Computed values

* Ni5O12Pt3 (R3c, No. 161): r²SCAN+U net moment 8.0 μB/formula unit
* CrPtZr2 (Cmmm, No. 65): BLYP net moment 0.42 μB/formula unit
* AgAlCdTe3 (Cm, No. 8): r²SCAN+rVV10 net moment 0.00 μB/formula unit
* Ag71Al8Ir (P4/m, No. 83): r2SCAN net moment 0.00 μB/formula unit